With r2SCAN meta-GGA, we obtain for BaPd3Al5 (space group Cmcm, orthorhombic) a formation energy of -0.71 eV per atom.
With DFT-LDA, we obtain for SrCaPt3Zn (space group R3m, rhombohedral) a formation energy of -0.91 eV per atom.